{"formula": "trigonal Ba2 Pd1", "sg": "P3̄m1, trigonal", "xc": "r²SCAN", "average volume per atom [Å³ per atom]": 46.7}
{"formula": "orthorhombic Au2 Ba1 Se4 Sn1", "sg": "I222, orthorhombic", "xc": "r²SCAN+rVV10", "compression modulus [GPa]": 32}